Calculated properties

- ZnMnSe₂ (space group P3m1, no. 156): DFT-r2SCAN lattice vibrational entropy at 50 K 20.8 J/(mol K), lattice vibrational entropy at 100 K 56.0 J/(mol K), lattice vibrational entropy at 200 K 111.2 J/(mol K), lattice vibrational entropy at 298 K 148.0 J/(mol K), lattice vibrational entropy at 600 K 215.6 J/(mol K), lattice vibrational entropy at 1000 K 266.4 J/(mol K)
- Cr₄Cu₂CN (space group Pmm2, no. 25), +0.75% axial strain in the [001] direction: PBEsol+DMFT (remark: doubtful: differences from other cells or methods may come from unequal k-meshes, smearings or other settings) electronic specific-heat coefficient γ 25.352 mJ/(mol K²)
- CeCl₂F₄ (space group P2/m, no. 10): r²SCAN+rVV10 energy above hull (E_hull) 75 meV per atom, E_coh per atom 4.34 eV per atom, density of states at the Fermi level 0.52 per eV per atom, unrenormalised electronic heat capacity coefficient 8.54 mJ/(mol K²), crystallographic density Dx 3.45 g/cm3
- non-crystalline Al₀.₆₈Ti₀.₁₉Ba₀.₁₃O₁.₅₃: r²SCAN+rVV10 (remark: a learned potential made the glass) phonon entropy at 300 K 1.95 k_B per atom, zero-point energy (ZPE) 82.8 meV per atom
- Mg₂Mn₃O₈ (space group C2/m, no. 12): r²SCAN+U lattice vibrational entropy at 50 K 5 J/(mol K), lattice vibrational entropy at 100 K 27 J/(mol K), lattice vibrational entropy at 200 K 101 J/(mol K), lattice vibrational entropy at 298 K 181 J/(mol K), lattice vibrational entropy at 600 K 367 J/(mol K), lattice vibrational entropy at 1000 K 523 J/(mol K)
- Sc₄MgRu₂Ga (space group R3̄m, no. 166): DFT-r2SCAN energy above hull (E_hull) 86 meV per atom, E_coh per atom 4.64 eV per atom, density of states at the Fermi level 0.46 per eV per atom, unrenormalised electronic heat capacity coefficient 8.72 mJ/(mol K²), crystallographic density Dx 5.50 g/cm3
- Hf3Pd2Si3 (space group Cmcm): DFT-r2SCAN energy above hull (E_hull) 35 meV per atom, E_coh per atom 6.08 eV per atom, density of states at the Fermi level 0.34 per eV per atom, unrenormalised electronic heat capacity coefficient 6.40 mJ/(mol K²), crystallographic density Dx 10.54 g/cm3, formation enthalpy with spin-orbit coupling -0.912 eV per atom
- Ti₃PdC (space group Cmcm, no. 63): DFT-r2SCAN energy above hull (E_hull) 13 meV per atom, E_coh per atom 5.84 eV per atom, density of states at the Fermi level 0.58 per eV per atom, unrenormalised electronic heat capacity coefficient 6.85 mJ/(mol K²), crystallographic density Dx 6.15 g/cm3
- NaNiAsO₄ (space group R3̄, no. 148): r²SCAN+U lattice vibrational entropy at 50 K 14.7 J/(mol K), lattice vibrational entropy at 100 K 44.8 J/(mol K), lattice vibrational entropy at 200 K 104.3 J/(mol K), lattice vibrational entropy at 298 K 151.9 J/(mol K), lattice vibrational entropy at 600 K 256.2 J/(mol K), lattice vibrational entropy at 1000 K 340.2 J/(mol K)
- La₃Ge₂Si₂ (space group C2/m, no. 12): DFT-r2SCAN energy above hull (E_hull) 0.0 meV per atom, E_coh per atom 4.99 eV per atom, density of states at the Fermi level 0.35 per eV per atom, unrenormalised electronic heat capacity coefficient 5.88 mJ/(mol K²), crystallographic density Dx 5.85 g/cm3
- BaAu₉Zn₃ (space group C2/m, no. 12): DFT-r2SCAN energy above hull (E_hull) 33 meV per atom, E_coh per atom 3.18 eV per atom, density of states at the Fermi level 0.28 per eV per atom, unrenormalised electronic heat capacity coefficient 8.6 mJ/(mol K²), crystallographic density Dx 14.43 g/cm3, formation enthalpy with spin-orbit coupling -0.313 eV per atom
- MoPt (space group Pmma, no. 51), -1% axial strain in the [001] direction: PBEsol+DMFT electronic specific-heat coefficient γ 4.330 mJ/(mol K²)